Calculations on ZnO3H4 (#1) with a learned potential, harmonic, on a structure that the potential relaxed and DFT didn't yield a zero-point energy from a machine-learned potential of 192.3 meV/atom and a vibrational contribution to the entropy at T = 298 K (ML potential) of 119.2 J/(mol K).